Simulation summary

## Ca3ZrTa3N8 (R-3m)
r2SCAN meta-GGA results
quadrupole coupling size (Zr): 14.4 MHz
highest NQR line (Zr): 4.33 MHz
field gradient Vzz (Ta): 16.8 ×10²¹ V/m²
field gradient's asymmetry (Ta): 0.14
quadrupole coupling size (Ta): 1285 MHz
highest NQR line (Ta): 275 MHz

## Fe8Co2Ni (C2/m)
r2SCAN meta-GGA results
quadrupole coupling size (Ni): 5.08 MHz
highest NQR line (Ni): 2.72 MHz